Crystal & Symmetry & Functional & Result \\
\hline
HfNa2SeS2 & C2/m & DFT-r2SCAN & electron DOS effective mass 3.3 m_0; electron effective density of states (Nc) at 300 K 1.5e+20 cm⁻³; energy separation to the next conduction band 0.03 eV; mh* 0.84 m_0; hole DOS effective mass 0.90 m_0; hole effective density of states (Nv) at 300 K 2.2e+19 cm⁻³ \\
delta-ULu6O12 & - & DFT-r2SCAN & electron DOS effective mass 21 m_0; electron effective density of states (Nc) at 300 K 2.4e+21 cm⁻³; energy separation to the next conduction band 0.72 eV; mh* 3.8 m_0; hole DOS effective mass 15 m_0; hole effective density of states (Nv) at 300 K 1.4e+21 cm⁻³ \\
Ba2TlSbO6 & Fm-3m & DFT-r2SCAN & electron DOS effective mass 0.11 m_0; electron effective density of states (Nc) at 300 K 9.8e+17 cm⁻³; mh* 2.3 m_0; hole DOS effective mass 7.3 m_0; hole effective density of states (Nv) at 300 K 5e+20 cm⁻³; valence-band separation Ev1 − Ev2 0.00 eV \\
V3SnO8 & Cm & r²SCAN+U & electron DOS effective mass 5.2 m_0; electron effective density of states (Nc) at 300 K 3e+20 cm⁻³; spacing of the two lowest conduction bands in the spin channel of the CBM 0.35 eV; absolute energy difference between the majority- and minority-spin conduction band edges 1.21 eV; mh* 13 m_0; hole DOS effective mass 10 m_0 \\
NpScLi2Cl8 & P2/m & r²SCAN+rVV10 & electron DOS effective mass 2.9 m_0; electron effective density of states (Nc) at 300 K 1.3e+20 cm⁻³; spacing of the two lowest conduction bands in the spin channel of the CBM 0.38 eV; absolute energy difference between the majority- and minority-spin conduction band edges 0.17 eV; mh* 4.9 m_0; hole DOS effective mass 6.5 m_0 \\
Rb3CeDy2S6 & C2/m & r²SCAN+rVV10 & electron DOS effective mass 1.3 m_0; electron effective density of states (Nc) at 300 K 3.7e+19 cm⁻³; spacing of the two lowest conduction bands in the spin channel of the CBM 0.01 eV; hole DOS effective mass 22 m_0; hole effective density of states (Nv) at 300 K 2.6e+21 cm⁻³; VB1–VB2 splitting in the spin channel of the VBM 1.96 eV \\
VGd3O7 & C222_1 & DFT-r2SCAN & electron DOS effective mass 2.2 m_0; electron effective density of states (Nc) at 300 K 8.4e+19 cm⁻³; spacing of the two lowest conduction bands in the spin channel of the CBM 0.10 eV; mh* 2.2 m_0; hole DOS effective mass 2.3 m_0; hole effective density of states (Nv) at 300 K 8.8e+19 cm⁻³ \\
In4ZnCdO8 & R3m & DFT-r2SCAN & electron DOS effective mass 0.20 m_0; electron effective density of states (Nc) at 300 K 2.2e+18 cm⁻³; energy separation to the next conduction band 3.83 eV; mh* 3.9 m_0; hole DOS effective mass 9.8 m_0; hole effective density of states (Nv) at 300 K 7.7e+20 cm⁻³ \\
TaInMn2O6 & R3 & r²SCAN+U & electron DOS effective mass 0.29 m_0; electron effective density of states (Nc) at 300 K 3.9e+18 cm⁻³; spacing of the two lowest conduction bands in the spin channel of the CBM 0.68 eV; absolute energy difference between the majority- and minority-spin conduction band edges 0.11 eV; mh* 3.9 m_0; hole DOS effective mass 3.5 m_0 \\
NaLuP2Se6 & P-31c & r²SCAN+rVV10 & electron DOS effective mass 4.4 m_0; electron effective density of states (Nc) at 300 K 2.3e+20 cm⁻³; energy separation to the next conduction band 0.00 eV; mh* 2.7 m_0; hole DOS effective mass 6.9 m_0; hole effective density of states (Nv) at 300 K 4.5e+20 cm⁻³ \\
C12H32Au2Cl8N2O6 & P-1 & r²SCAN+rVV10 & electron DOS effective mass 5.9 m_0; electron effective density of states (Nc) at 300 K 3.6e+20 cm⁻³; energy separation to the next conduction band 0.03 eV; mh* 32 m_0; hole DOS effective mass 14 m_0; hole effective density of states (Nv) at 300 K 1.4e+21 cm⁻³ \\
cuspidine-type Ga2Pr4O9 & - & DFT-r2SCAN & electron DOS effective mass 0.49 m_0; electron effective density of states (Nc) at 300 K 8.7e+18 cm⁻³; energy separation to the next conduction band 0.82 eV; mh* 11 m_0; hole DOS effective mass 9.5 m_0; hole effective density of states (Nv) at 300 K 7.4e+20 cm⁻³ \\